First-principles data

| crystal | space group | functional | remark | result |
|---|---|---|---|---|
| SrV2GeO6 | Cc, No. 9 | PBE+U | another spin order may be lower | magnetic moment 4.0 μB per formula unit |
| Ag-Al compound Ag3Al | Fm-3m, No. 225 | r2SCAN | - | net magnetic moment 0.00 μB per formula unit |